Simulation summary

Formula  Space group  Theory  Remark  Result
CaF2(110)/Ga2AsP(112) [zincblende (110)] heterojunction, coincidence cell 2  -  r2SCAN+rVV10 with HSE06 band edges  -  valence offset (film less substrate) -5.59 eV; conduction offset (film less substrate) 2.15 eV
intermetallic CoAu7  I4/mmm  DFT (PBEsol)  not the ground state  density of states within about 0.2 eV of the Fermi level 0.739 states/eV per atom; spin polarisation near the Fermi level -58.79 %; largest spin moment on one atom 1.761 μB; magnetocrystalline anisotropy per volume (positive for an easy axis) -0.219 MJ/m³; orbital moment of the most magnetic element 0.064 μB
Zr4GaC2 (zirconium gallium carbide)  Cmcm  r2SCAN meta-GGA  -  resistivity at 300 K (a) 24 μΩ cm; resistivity at 300 K (b) 44 μΩ cm; resistivity at 300 K (c) 66 μΩ cm
ZrV3B4 (zirconium vanadium boride)  Pmm2  r2SCAN meta-GGA  -  unscreened plasma energy of free electrons 3.15 eV; least unscreened plasma energy over polarisations 2.22 eV; lowest plasmon 21.99 eV; sunlight absorbed by an opaque piece 44 %; daylight through a 10 nm film 22 %; width of hyperbolic range 0.00 eV
TiNbF6 (titanium niobium fluoride)  Fm-3m  DFT (PBEsol)  doubtful: two programs disagree under PBEsol  largest spin moment on one atom 1.098 μB
GaCr2Se4 (gallium chromium selenide)  Fd-3m  r2SCAN meta-GGA  -  unscreened plasma energy of free electrons 2.32 eV; lowest plasmon 18.78 eV; sunlight absorbed by an opaque piece 69 %; daylight through a 10 nm film 51 %; mean interband ε2 from 800 to 2500 nm 8.1
SrHfO3 (strontium hafnate)  R-3  HSE06 hybrid DFT  -  volume 14.8 Å³ per atom
YSc2N3 (yttrium scandium nitride)  Immm  r2SCAN meta-GGA  -  strongest Raman line 351 cm-1; strongest Raman line percent of area 51; strongest Raman line efficiency 300 ×10⁻⁹ per cm per sr; total Raman efficiency 580 ×10⁻⁹ per cm per sr; mean electronic permittivity 10.20